Calculated properties

rSCAN gives KLaTe2 (R-3m) a cell volume V (hexagonal axes, 12 atoms) of 471.7 Å³. DFT-PBEsol predicts that NaAsNF (R3m, rhombohedral) has a volume of the conventional unit cell (hexagonal axes) of 153.6 Å³ and a number of atoms in the cell of 12. rev-vdW-DF2 predicts that cubic ZrO2 (Fm-3m, cubic) has a unit cell volume of 132.2 Å³, a number of atoms in the cell of 12 and a volume per atom of 11.02 Å³. DFT-r2SCAN gives Ga2CuNaO4 (P-6m2, hexagonal) a conventional cell volume of 92.32 Å³ and a number of formula units Z of 1. vdW-DF2 gives AgGdMg2 (I4/mmm, tetragonal) a volume of the conventional unit cell (8 atoms) of 188.7 Å³ and a volume per atom of 23.58 Å³. r2SCAN+rVV10 gives Nb5ZnS12 (P2/c, monoclinic) a conventional cell volume of 717.5 Å³ and a number of formula units Z of 2. MS0 gives FrGe2F5 (I4/mmm) a volume of the conventional unit cell (16 atoms) of 279.3 Å³. r2SCAN+rVV10 gives Y5Rh2Bi (I4/mcm) a unit cell volume (Z = 4) of 815.4 Å³. DFT-PBEsol predicts that PbZrO3 (Amm2) has a unit cell volume of 144.6 Å³ and a number of atoms in the cell of 10. DFT (LDA) gives TaSbO5 (I4mm, tetragonal) a unit cell volume (Z = 2) of 255.9 Å³. DFT-PBEsol predicts that TiSiO4 (F-43m, cubic) has a volume of the conventional unit cell of 493.8 Å³ and a number of formula units Z of 4. revPBE predicts that VMg3O4 (Pm-3m, cubic) has a unit cell volume (Z = 1) of 79.54 Å³. DFT-r2SCAN predicts that Al3TiY2 (R-3m, rhombohedral) has a cell volume V (hexagonal axes, Z = 3) of 377.6 Å³. r2SCAN+rVV10 gives CaI2 (P-3m1) a volume of the unit cell (Z = 1) of 120.5 Å³. rev-vdW-DF2 gives CuBr2 (P-3m1, trigonal) a volume of the unit cell (Z = 1) of 69.68 Å³. r2SCAN+rVV10 gives PdK2H4F8 (P-1, triclinic) a volume of the conventional unit cell (15 atoms) of 197.1 Å³. GFN1-xTB (tight binding) predicts that AlIn5P5Sb (Pmm2, orthorhombic) has a volume of the unit cell (12 atoms) of 317.6 Å³. r2SCAN+rVV10 gives Cs2NaCmBr6 (Fm-3m, cubic) a unit cell volume of 1450 Å³ and a number of atoms in the cell of 40. DFT-HSE06 gives GaCu3S4 (I-42m, tetragonal) a cell volume V (Z = 2) of 293.6 Å³. MACE-MPA-0 (machine-learned potential) predicts that YC8 (P6/mmm, hexagonal) has a conventional cell volume (9 atoms) of 94.09 Å³ and a volume per atom of 10.45 Å³. DFT-r2SCAN predicts that SnPO4 (P21/c) has a cell volume of 644.6 Å³ and a number of formula units Z of 8. DFT-r2SCAN predicts that Ni3PtGe2Si2 (Pm, monoclinic) has a unit-cell volume (Z = 1) of 107.4 Å³. MACE-MPA-0 (machine-learned potential) gives Hg3Mg2S4Te (R3m, rhombohedral) a volume of the unit cell (hexagonal axes) of 836.1 Å³ and a number of atoms in the cell of 30. DFT (LDA) gives 4H-SiC (P6_3mc, hexagonal) a volume of the conventional unit cell of 81.46 Å³ and a number of formula units Z of 4.